Computed values

Task: estimate the rigid-ion Morse (force field) result for Ca3ZnO4 [No. 6].
Answer: unit cell volume (8 atoms) 124.2 Å³

Q: What does DFT-r2SCAN give for FeB-type YPt?
A: The volume of the unit cell (8 atoms) is 176.5 Å³.

Q: What does DFT-PBEsol give for Sc3Au2In [No. 123]?
A: The unit cell volume (6 atoms) is 119.1 Å³.

Q: What does MACE-MPA-0 (machine-learned potential) give for Fe3Zn [No. 139] (remark: doubtful: it relaxed to a cell whose proportions differ from the given one's by over 8%)?
A: The unit-cell volume is 97.80 Å³ and the number of atoms in the cell is 8.

Task: estimate the DFT-r2SCAN result for LiMgSbO4 [No. 74].
Answer: cell volume (28 atoms) 317.2 Å³ and volume per atom 11.33 Å³

Task: estimate the DFT-r2SCAN result for La3Zn2Ga4 [No. 12].
Answer: unit-cell volume (Z = 2) 428.8 Å³

Q: What does DFT-PBE give for C15 LaRu2 [Fd-3m]?
A: The unit cell volume is 458.6 Å³, the number of atoms in the cell is 24 and the volume per atom is 19.11 Å³.

Task: estimate the DFT-r2SCAN result for chromium [No. 229].
Answer: cell volume 22.42 Å³ and number of atoms in the cell 2

Q: What does DFT-r2SCAN give for EuAu3 [No. 194]?
A: The unit-cell volume is 178.5 Å³, the number of atoms in the cell is 8 and the volume per atom is 22.31 Å³.

Task: estimate the DFT-r2SCAN result for In2MnZr2S6 [C2/m] (remark: not the ground state).
Answer: cell volume 531.2 Å³ and number of formula units Z 2

Q: What does PET-OMat-S (machine-learned potential) give for PtAu2CdZn4 [No. 166]?
A: The cell volume V (hexagonal axes, Z = 3) is 393.0 Å³.

Q: What does r2SCAN+rVV10 give for Ge2S3F2 [No. 62]?
A: The unit cell volume (28 atoms) is 582.7 Å³.

Task: estimate the r2SCAN+U result for Ba2FeSbO6 [No. 225].
Answer: conventional cell volume 533.6 Å³ and number of formula units Z 4

Task: estimate the DFT-r2SCAN result for PtSi2 [Pnnm].
Answer: cell volume (6 atoms) 95.82 Å³

Task: estimate the DFT-r2SCAN result for AcBi2O4At [No. 123].
Answer: unit cell volume (Z = 1) 166.6 Å³

Task: estimate the r2SCAN+rVV10 result for Rb4LiCe3Se8 [No. 166].
Answer: conventional cell volume (hexagonal axes) 1495 Å³, number of formula units Z 3 and volume per atom 31.14 Å³